Computed values

compound	space group	case	theory	result
BaMg2AgSi	I4mm	-	r²SCAN	E_hull 51 meV atom⁻¹; crystal binding energy relative to isolated atoms 2.92 eV atom⁻¹; total DOS at the Fermi energy 0.41 per eV per atom; band-structure Sommerfeld coefficient γ_band 4.90 mJ/(mol K²); D_calc 4.23 g/cm^3
Ti3NiIr2In2Ga	Amm2	-	r²SCAN	E_hull 16 meV atom⁻¹; crystal binding energy relative to isolated atoms 5.16 eV atom⁻¹; total DOS at the Fermi energy 0.22 per eV per atom; band-structure Sommerfeld coefficient γ_band 4.59 mJ/(mol K²); D_calc 10.31 g/cm^3; formation energy with SOC -0.644 eV atom⁻¹
HfMn2As2	I4/mmm	+0.5% biaxial strain in the (110) plane	PBEsol+DMFT	Sommerfeld coefficient γ 14.185 mJ/(mol K²)
Sc3GeN2	P-3m1	-	r2SCAN, harmonic	edge wavenumber ratio ν_high/ν_low for the first gap in the r2SCAN lattice vibration spectrum (1 in the absence of a gap) 1.12; zero-point energy EZP from r2SCAN phonons 58.5 meV atom⁻¹; r2SCAN phonon entropy Sph(298 K) 125.4 J/(mol K)